DFT results

## trigonal ordered SiSe₀.₅S₁.₅ (space group P3̄m1, #164)
r2SCAN+D3(BJ) results
formation energy: -0.64 eV per atom

## AgPt₅Mg₆, slab model of the (001) surface, t_film ≈ 14 Å, surface ∥ parent {101}_tet, Zn replacing the outermost Mg
r2SCAN meta-GGA results
density of states within about 0.2 eV of the Fermi level: 0.273 states/eV per atom